Calculated properties

CuAgGa4As2S4 in C222 | HISS | conduction-band effective mass 0.19 mₑ
Mg3Cu3S4Te2 in P3m1, at 1 GPa | HSE06 | DOS within ~0.4 eV of E_F 0.437 states/eV per atom
ScRhFeCd in F-43m | PBEsol | lowest zone-center optical phonon frequency (negative if imaginary) 136.2 1/cm
V3W3Al2 in R32 | r2SCAN | ratio of absorption cross-section to particle volume for a small sphere suspended in water at wavelengths of 400 to 700 nm 9.9 μm²/μm³ | ratio of absorption cross-section to particle volume for a small sphere suspended in water at wavelengths of 700 to 1350 nm 3.5 μm²/μm³
Rb2UCl4F2 in C2/m | r²SCAN+U | U spin moment magnitude (with SOC) 1.50 Bohr magnetons | net spin magnetisation including spin-orbit coupling 1.90 μB per formula unit
ordered Ba0.4Ca0.6 in Cmce | r2SCAN | N_5d(E_F) of Ba in states/(eV·Ba atom) 0.68 | N_3d(E_F) of Ca in states/(eV·Ca atom) 0.42
LaFeCo3B in P6/mmm | r2SCAN | average atomic basin volume of lanthanum from Bader analysis 18.9 Å3 | average atomic basin volume of iron from Bader analysis 13.0 Å3 | average atomic basin volume of cobalt from Bader analysis 12.7 Å3 | average atomic basin volume of boron from Bader analysis 8.4 Å3
WBeC in Pnma | r2SCAN | compression modulus 291 GPa
brookite titanium(IV) oxide in Pbca | HSE06 | calculated VBM–CBM gap 3.87 eV [observed: band gap 3.2 eV (brookite, approximate)]
SrWF6 in P312 | PET-OMat-S (machine-learned potential) | cell volume per atom 18.2 Å³ per atom
Ta3Ge2 in P4/mbm | r2SCAN | DOS within ~0.4 eV of E_F 0.466 states/eV per atom
HfTi6In5 in Immm | r2SCAN | net magnetization 0.00 μB per atom
YSc5N6 in C2/m, positive charge carriers (holes) | HSE06 + spin-orbit coupling | Seebeck coefficient α for a doping density of 1e+18/cm³ at 300 K 481 μV/K | Seebeck coefficient α for a doping density of 1e+19/cm³ at 300 K 289 μV/K | Seebeck coefficient α for a doping density of 1e+20/cm³ at 300 K 126 μV/K | Seebeck coefficient α for a doping density of 1e+21/cm³ at 300 K 33 μV/K
SrCaRhGa in R3m | r²SCAN+rVV10 | ratio of absorption cross-section to particle volume for a small sphere suspended in water at wavelengths of 400 to 700 nm 30 μm²/μm³ | ratio of absorption cross-section to particle volume for a small sphere suspended in water at wavelengths of 700 to 1350 nm 12 μm²/μm³
strontium orthogermanate (Sr2GeO4) in P21/m, (100) surface, 10.8 Å film | r2SCAN | mean distance to the closest neighbouring atom 1.941 angstrom | extent of the slab's atomic coordinates along the surface normal 9.917 angstrom | shortest interatomic distance 1.735 angstrom
Li2BeZnSb2 in P-4m2 | r2SCAN | formation enthalpy -0.34 eV/atom
wurtzite-stannite Cu2ZnGeS4 in Pmn21, Al on Zn's site, in the growth that favours it most | r²SCAN with HSE06 band edges (remark: further charges may be stable) | formation energy E_f of the defect with charge +1 for a Fermi level at the top of the valence band -0.18 eV | formation energy E_f of the defect with charge 0 for a Fermi level at the top of the valence band 1.44 eV | formation energy E_f of the defect with charge -1 for a Fermi level at the top of the valence band 2.90 eV
SrCaMnTiO6 in Pma2 | r²SCAN+U | energy above hull (E_hull) 30 meV/atom | density ρ 4.86 g/cm^3
amorphous indium-gallium-zinc-oxygen (14.3 at.% In, 14.3 at.% Ga, 14.3 at.% Zn and 57.1 at.% O), Te-on-Ga substitution, mean over sites | HSE06 (remark: this method failed its lab check; a learned potential made the glass) | U_eff (q = +2) -0.88 eV
CaLa2ZrO6 in R3, at 300 K | r2SCAN | lattice thermal conductivity 4.7 W/mK | isotopically pure lattice thermal conductivity 4.7 W/mK | lattice thermal conductivity of a polycrystal with 100 nm grains 2.6 W/mK | lattice thermal diffusivity 2.1 mm²/s | ρc_v 2.29 MJ/(m³ K) | specific-heat-weighted anharmonic phonon linewidth in percent of frequency 3.2
Ca2CuIrO6 in P21/c | r2SCAN (remark: elastically unstable) | density ρ 6.31 g/cm^3
Fr5NbO4F2 in Amm2 | r²SCAN + spin-orbit coupling | spin-splitting energy ΔE (VB) 4 meV | valence-band linear Rashba/Dresselhaus spin-splitting coefficient 0.09 eV Å | conduction-band spin splitting 1 meV | linear spin-splitting coefficient of the conduction band 0.08 eV Å
Mg5Se4Te in R3m | HSE06 | lowest zone-center optical phonon frequency (negative if imaginary) 31.73 1/cm
WPtS3Se in Cm | optB88-vdW | cell volume per atom 20.4 Å³ per atom